DFT results

Crystal, Symmetry, Case, Theory, Result
Ta4FeNi, I422, iron-57 Mössbauer spectra, DFT-r2SCAN, isomer shift at Fe nuclei relative to bcc Fe -0.50 mm/s; quadrupolar splitting for Fe -0.05 mm/s; main component Vzz of the EFG tensor at Fe -0.29 ×10²¹ V/m²; EFG asymmetry parameter η at the Fe site 0.00
Fe2PdBr8, C2/m, iron-57 Mössbauer spectra, r²SCAN+rVV10, isomer shift at Fe nuclei relative to bcc Fe 0.31 mm/s; quadrupolar splitting for Fe 1.09 mm/s; main component Vzz of the EFG tensor at Fe 5.90 ×10²¹ V/m²; EFG asymmetry parameter η at the Fe site 0.82; local spin moment inside the Fe sphere 3.72 μB